terbium dodecaboride(001) in Fm-3m, No. 225, 7.4 Å film; PBEsol+SOC; electron work function: 5.2 eV; vs observed: TbB12 (phase not stated): work function = 4.5 eV (compact sample, effective value at 1900 K, thermionic emission)
MoPt2 in Immm; PBEsol + SOC; a-axis plasma energy: 7.5 eV; plasma energy ħω_p in the b direction: 4.7 eV; plasma frequency ω_p along c: 4.0 eV
PON9 in P21/c, No. 14; r2SCAN+rVV10; shortest N–N distance: 1.12 Å; P–O nearest-neighbor distance: 1.47 Å
ZrIr3(100)/MgSe(100), lattice match 2; r2SCAN+rVV10 with HSE06 band edges (remark: this method failed a lab check: a barrier's change between two metals on one substrate); barrier height Φ_Bn: 0.550 eV; barrier height Φ_Bp: 1.99 eV
Y2CuZn in P4/mmm, No. 123; r²SCAN; ε_2^inter(0.5 eV): 45; ε_2^inter(0.75 eV): 37; ε_2^inter(1 eV): 34; ε_2^inter(1.25 eV): 18; ε_2^inter(1.5 eV): 12; ε_2^inter(2 eV): 12
CaB2C6 in Cmcm, (001) surface; r²SCAN (remark: may be polar); surface energy σ: 1.1 J/m²
thallium bismuth sulfide in R-3m, No. 166; r²SCAN; magnetic moment per atom: 0.0 μB/atom
Ti8S3(100) in C2/m, No. 12, outermost layer 2 S, subsurface Ti; r²SCAN; electron work function: 3.7 eV
Sr2MgAsP in Cmc21, No. 36; r2SCAN+rVV10; Bader partial charge averaged over Sr sites: 1.41 e; Bader partial charge averaged over Mg sites: 1.56 e; Bader partial charge averaged over As sites: -2.15 e; Bader partial charge averaged over P sites: -2.23 e
lead tetroxide in Pbam, No. 55; r²SCAN; formation enthalpy: -1.1 eV per atom; vs observed: Pb3O4 (P42/mbc): formation enthalpy = -718.4 kJ/mol (298.15 K)
Ca3Ni6Cu2Al in R-3m, No. 166; r²SCAN; resistivity–mean free path product along the worst axis: 20.4 ×10⁻¹⁶ Ω m²
strontium molybdate in P21/c, No. 14; r²SCAN; electron effective mass: 6.40 m_e
CdZnSSe in P-4m2, No. 115; GGA-PBEsol (remark: without LO-TO splitting); maximum zone-center phonon frequency (no LO-TO splitting): 296 cm^-1
YScTeS in R3m, No. 160; r²SCAN; modulus of elasticity in shear: 50.4 GPa; elastic modulus (E): 125 GPa; Poisson's coefficient ν: 0.24; ρ_calc: 5.28 g/cc; bulk modulus: 80.4 GPa; universal anisotropy: 0.25
Tl2NiBr5 in I4mm; r2SCAN + SOC; MAE/V: 0.14 MJ/m³; E_MCA: 0.21 meV per magnetic atom
Ca4O3F2 in C2/m, No. 12, at 300 K; r²SCAN; phononic part of the thermal conductivity for heat flow along the crystallographic a axis: 6.6 W/(m K); lattice thermal conductivity along the b axis: 11 W/(m K); c-axis lattice thermal conductivity: 6.6 W/(m K)